orthorhombic Ni2Pd6B (No. 47) by DFT (PBEsol) → conventional cell volume (Z = 1) 116.8 Å³, volume per atom 12.98 Å³
monoclinic Rh6PdCu (No. 5) by DFT (r2SCAN) → conventional cell volume 654.2 Å³, number of atoms in the cell 48, volume per atom 13.63 Å³
orthorhombic Au4In (No. 74) by r2SCAN+rVV10 → cell volume V (Z = 4) 363.9 Å³
hexagonal RuNbN2 (No. 187) by DFT (PBEsol) → volume of the conventional unit cell 41.18 Å³, number of atoms in the cell 4, volume per atom 10.29 Å³
orthorhombic Pb2LaVO6 (No. 25) by DFT (PBEsol) → unit cell volume (10 atoms) 164.3 Å³
rhombohedral PuZrF6 (No. 166) by r2SCAN+U → conventional cell volume (hexagonal axes) 535.4 Å³, number of formula units Z 3
orthorhombic Al3P2As (No. 44) by DFT (r2SCAN) → unit cell volume 254.9 Å³, number of formula units Z 2
trigonal InSbNAs (No. 156) by r2SCAN+rVV10 → unit cell volume (4 atoms) 89.53 Å³
Sr3Cd4Sn4 (Immm) by DFT (r2SCAN) → unit cell volume (22 atoms) 624.6 Å³
monoclinic Cu2OF2 (No. 15) by hybrid DFT (HSE06) → unit cell volume (20 atoms) 227.6 Å³
tetragonal ThBi2 (No. 129) by DFT (r2SCAN) → volume of the unit cell 193.6 Å³, number of atoms in the cell 6
rhombohedral Ru2CoIrSi8 (No. 166) by DFT (PBE) → volume of the unit cell (hexagonal axes) 528.1 Å³, number of atoms in the cell 36, volume per atom 14.67 Å³
monoclinic CoMn2O4 (No. 10) by r2SCAN+rVV10 → volume of the conventional unit cell 74.69 Å³, number of atoms in the cell 7
orthorhombic MgInPTe (No. 31) by r2SCAN+rVV10 → unit cell volume (8 atoms) 231.6 Å³
tetragonal YFeSiH (No. 129) by DFT (r2SCAN) → conventional cell volume (Z = 2) 112.8 Å³
trigonal ordered Ge0.625Si0.375 (No. 156) by DFT (PBE) → volume of the unit cell (8 atoms) 178.8 Å³
HfZrZnIn (I4/mmm) by OFR2 → conventional cell volume (16 atoms) 309.4 Å³
trigonal ordered Hf0.5Zr1.5SnN (No. 156) by MACE-MPA-0 (machine-learned potential) → volume of the conventional unit cell (8 atoms) 138.0 Å³
rhombohedral HfSn2S6 (No. 148) by rVV10 → unit cell volume (hexagonal axes, 27 atoms) 638.0 Å³
orthorhombic SrCaSnO4 (No. 26) by DFT (r2SCAN) → unit cell volume 194.9 Å³, number of atoms in the cell 14, volume per atom 13.92 Å³
hexagonal YSH (No. 187) by TM → volume of the conventional unit cell (3 atoms) 44.77 Å³, volume per atom 14.92 Å³
Pt2Pd7 (P-31m) by r2SCAN+D3(BJ) → cell volume V 132.5 Å³, number of atoms in the cell 9, volume per atom 14.73 Å³
tetragonal AlPO4 (No. 82) by DFT (r2SCAN) → cell volume (Z = 2) 185.3 Å³
orthorhombic Sc4InN5 (No. 71) by MACE-MPA-0+D3(BJ) (machine-learned potential) → unit cell volume 228.7 Å³, number of formula units Z 2
monoclinic RhClI2 (No. 12) by HSE06+D3 → volume of the conventional unit cell 486.0 Å³, number of formula units Z 4
rhombohedral YSbSe3 (No. 160) by r2SCAN+D4 → conventional cell volume (hexagonal axes, 15 atoms) 417.6 Å³
tetragonal Ba2CaHf3O9 (No. 123) by DFT (PBE) → cell volume (Z = 1) 217.2 Å³, volume per atom 14.48 Å³
orthorhombic In2TeO6 (No. 64) by DFT (PBEsol) → cell volume 438.2 Å³, number of atoms in the cell 36
monoclinic MnCrS2 (No. 12) by r2SCAN+rVV10 → cell volume 134.5 Å³, number of atoms in the cell 8, volume per atom 16.81 Å³
rock-salt KBr (No. 225) by DFT (PBEsol) → conventional cell volume 278.2 Å³, number of formula units Z 4
triclinic K2Se2O7 (No. 1) by DFT (r2SCAN) → cell volume V (Z = 1) 189.5 Å³
Mo2IrSi3 (P4/mmm) by hybrid DFT (HSE06) → unit cell volume (Z = 1) 80.24 Å³, volume per atom 13.37 Å³